Calculated properties

Within r2SCAN, Ti2Ru3Si in Cmmm is found to have an E_form of -0.86 eV atom⁻¹.
Within r2SCAN, GaPdMg2Ba in P4/mmm is found to have an ε2^inter(0.5 eV) of 18, an ε2^inter(0.75 eV) of 18, an ε2^inter(1 eV) of 19, an ε2^inter(1.25 eV) of 15, an ε2^inter(1.5 eV) of 14 and an ε2^inter(2 eV) of 19.